Task: estimate the PBEsol result for In2LiNaO4 (I-4, no. 82).
Answer: conventional cell volume (16 atoms) 229.5 Å³

Task: estimate the r2SCAN+rVV10 result for In4Ge4Si4AsP3 (P21, no. 4).
Answer: unit cell volume 747.8 Å³ and number of formula units Z 2

Task: estimate the LDA result for BiSnIn2Au (P3m1, no. 156).
Answer: cell volume 129.6 Å³ and number of formula units Z 1

Q: What does PBE+D3(BJ) give for GeSiP2Cl2 (Pmm2, no. 25)?
A: The volume of the unit cell is 141.9 Å³, the number of formula units Z is 1 and the volume per atom is 23.65 Å³.